Calculated properties

r2SCAN with spin–orbit coupling gives holes in Ca₂LaTaN₄ (Pmn2₁, No. 31) a Seebeck coefficient (1e+18 cm⁻³ doping, 900 K) of 782 μV/K, a Seebeck coefficient (1e+19 cm⁻³ doping, 900 K) of 584 μV/K, a Seebeck coefficient (1e+20 cm⁻³ doping, 900 K) of 387 μV/K and a Seebeck coefficient (1e+21 cm⁻³ doping, 900 K) of 198 μV/K.

HSE06 with spin–orbit coupling gives conduction-band electrons in Mg₂Al₂Se₅ (P3̄m1, No. 164) a peak thermoelectric power factor per relaxation time at 300 K for a thermopower magnitude of 100 μV/K or more of 2.0 ×10¹⁰ W/(m K² s).

r2SCAN gives ZrNi2Ga5 (I4/mmm) a Fermi-level DOS projected onto Zr 4d orbitals (per eV per Zr atom) of 0.60, a Fermi-level DOS projected onto Ni 3d orbitals (per eV per Ni atom) of 0.46, a Fermi-level DOS projected onto Ga 4s orbitals (per eV per Ga atom) of 0.026 and a Fermi-level DOS projected onto Ga 4p orbitals (per eV per Ga atom) of 0.15.

r2SCAN gives MnPa₂Se₆ (P2₁/c, No. 14) a magnitude of ms(Mn) with SOC of 4.06 μ_B, a magnitude of ms(Pa) with SOC of 0.26 μ_B and a net spin magnetisation including spin-orbit coupling of 4.91 μB per formula unit.

r2SCAN predicts that TaRhPtCu (I4̄m2, No. 119) has a Vzz(Ta) of -6.80 ×10²¹ V/m², an EFG asymmetry parameter η at the Ta site of 0.00, a magnitude of e²qQ/h at the Ta site of 521 MHz, a highest-frequency Ta NQR line of 112 MHz and an EFG asymmetry parameter η at the Rh site of 0.00.

r2SCAN gives Zr₄AlSi (P4/mcc, No. 124) a bare Drude plasma energy of 3.41 eV, a lowest principal unscreened plasma frequency of 3.08 eV, a lowest plasmon energy ħω_pl of 16.89 eV, a solar absorptance αs (opaque) of 44 %, a luminous transmittance of a 10 nm thick film of 25 % and a hyperbolic window width of 0.00 eV.

BEEF-vdW gives Cr₂₃C₆ (Fm3̄m, No. 225) a Cr spin moment of 0.00 μ_B.

r2SCAN+rVV10 with HSE06 band edges gives a PbSe(110) [Fm3̄m]/BeAl₂O₄(010) [Pnma] junction a ΔEv (PbSe relative to BeAl₂O₄) of 3.90 eV and a ΔEc (PbSe relative to BeAl₂O₄) of -4.19 eV.